Simulation summary

Within r²SCAN, orthorhombic Pd2Y7Se2 [Imm2, No. 44] is found to have an average Y Bader charge of 1.28 e, an average Pd Bader charge of -2.80 e and an average Se Bader charge of -1.67 e.
Within r2SCAN+U, TiNb3(PO4)6 [P1] is found to have an average Ti Bader charge of 2.24 e, an average Nb Bader charge of 3.03 e, an average P Bader charge of 3.92 e and an average O Bader charge of -1.45 e.
Within r²SCAN, tetragonal ZnPdZr2 [P4/mmm, No. 123] is found to have an average Zr Bader charge of 1.29 e, an average Pd Bader charge of -1.56 e and an average Zn Bader charge of -1.03 e.
monoclinic C7H15NO3 [P21, No. 4] was studied in r2SCAN+rVV10, where its average C Bader charge equals 0.45 e, its average H Bader charge equals 0.11 e, its average O Bader charge equals -1.27 e and its average N Bader charge equals -1.03 e.
monoclinic TaGaCaO5 [C2/c, No. 15] was studied in r²SCAN, where its average Ca Bader charge equals 1.66 e, its average Ga Bader charge equals 1.95 e, its average Ta Bader charge equals 3.07 e and its average O Bader charge equals -1.34 e.
Within r²SCAN, monoclinic Zr6P2S [C2/m, No. 12] is found to have an average Zr Bader charge of 0.94 e, an average P Bader charge of -1.98 e and an average S Bader charge of -1.69 e.
tetragonal HgMgSi2P4 [I-4, No. 82] was studied in r²SCAN, where its average Mg Bader charge equals 1.62 e, its average Hg Bader charge equals 0.21 e, its average Si Bader charge equals 2.13 e and its average P Bader charge equals -1.52 e.
Within r²SCAN, Mg11Cu4Zn9 [Cmmm] is found to have an average Mg Bader charge of 1.53 e, an average Cu Bader charge of -1.50 e and an average Zn Bader charge of -1.20 e.
Within r2SCAN+rVV10, triclinic C30H46 [P-1, No. 2] is found to have an average C Bader charge of 0.01 e and an average H Bader charge of -0.01 e.
Within r2SCAN+U+rVV10, monoclinic CuAl2Se4O12 [P21/c, No. 14] is found to have an average Cu Bader charge of 1.29 e, an average Al Bader charge of 2.60 e, an average Se Bader charge of 2.11 e and an average O Bader charge of -1.25 e.
Within r2SCAN+rVV10, monoclinic SeI2Br6 [C2/c, No. 15] is found to have an average Se Bader charge of 0.74 e, an average I Bader charge of 0.28 e and an average Br Bader charge of -0.22 e.
Within r2SCAN+rVV10, trigonal CeLi2Br6 [P-31m, No. 162] is found to have an average Li Bader charge of 0.91 e, an average Ce Bader charge of 2.05 e and an average Br Bader charge of -0.64 e.
monoclinic C14H9ClN2 [P21, No. 4] was studied in r2SCAN+rVV10, where its average C Bader charge equals 0.15 e, its average H Bader charge equals 0.08 e, its average N Bader charge equals -1.27 e and its average Cl Bader charge equals -0.24 e.
Within r²SCAN, tetragonal UPaAs4 [P4mm, No. 99] is found to have an average Pa Bader charge of 1.83 e, an average U Bader charge of 1.70 e and an average As Bader charge of -0.88 e.
orthorhombic Ga4CuIrSc2 [Amm2, No. 38] was studied in r²SCAN, where its average Sc Bader charge equals 1.58 e, its average Ir Bader charge equals -1.75 e, its average Cu Bader charge equals -0.77 e and its average Ga Bader charge equals -0.16 e.
Within r²SCAN, orthorhombic PdNb5Ti6 [Immm, No. 71] is found to have an average Ti Bader charge of 0.88 e, an average Nb Bader charge of -0.69 e and an average Pd Bader charge of -1.84 e.